DFT results

Calculations on SmHCl₂ (R3m) with HSE06 hybrid DFT (remark: 4f levels left out) yield a calculated least direct gap of 5.32 eV. With PBEsol + SOC, we obtain for SnNbS₂ (P6₃/mmc) a resistivity rise at 300 K of 0.36 % per K, a resistivity at 77 K of 5.5 μΩ cm, a current weighted mean free path at 300 K of 11 nm, a Drude lifetime at 300 K of 10 fs, an electronic thermal conductivity by Wiedemann Franz at 300 K of 26 W/(m K) and a plasma energy of 4.1 eV.